| compound | symmetry | case | method | result |
|---|---|---|---|---|
| Hf1 S1 Se3 Sn1 | P3m1 | - | HSE06+D3(BJ) | theoretical energy band gap 1.0 eV |
| zinc blende CdTe | F-43m | In-H pair (In_Cd–H_i) | DFT-HSE06 | trap level E_t − E_v (0/+2) 0.76 eV; trap depth E_c − E_t (0/+2) 0.75 eV |
| Al18 Ge1 Mg1 Mo9 Zn7 | P1 | - | DFT-r2SCAN | formation energy from the elements -0.3 eV per atom |
| CuFeV4O12 | C2 | - | r2SCAN+U | density ρ 3.55 g/cm3; formation energy ΔE_cp relative to the most competing phases 21 meV/atom |
| Cu1 O1 Se1 Y1 | P4/nmm | holes | HSE06+SOC | absolute Seebeck coefficient S(T = 300 K) at doping level N = 1e+18 cm⁻³ 509 μV/K; absolute Seebeck coefficient S(T = 300 K) at doping level N = 1e+19 cm⁻³ 319 μV/K; absolute Seebeck coefficient S(T = 300 K) at doping level N = 1e+20 cm⁻³ 167 μV/K; absolute Seebeck coefficient S(T = 300 K) at doping level N = 1e+21 cm⁻³ 61 μV/K |
| post-perovskite CaPtO3 | - | - | DFT-PBEsol | formation energy from the elements -1.7 eV per atom |
| Al2 H6 Ra1 | R3m | - | DD-RSH-CAM | theoretical lowest direct bandgap 3.784 eV |
| Ca1 Pb2 Se1 Te2 | Immm | - | DFT-r2SCAN | average volume per atom 32 Å³/atom |
| Ba1 Ca2 O1 Sb2 Sr1 | I4mm | - | r2SCAN and r2SCAN+rVV10 | maximum polar LO phonon wavenumber 342 cm⁻¹ |
| Cr1 Cu1 F8 | Cmcm | - | r2SCAN+U+rVV10 | G-modulus 10 GPa; modulus of elasticity 26 GPa |
| Lu3Ga5O12 | Ia-3d | Si on Ga's site, site 24d at 0.38 0 0.25, in the growth that favours it most | r2SCAN with HSE06 band edges | defect formation enthalpy with the Fermi energy at midgap -1.20 eV |
| Ca1 Cu1 O2 | P4/mmm | - | r2SCAN+U | average volume per atom 12 Å³/atom |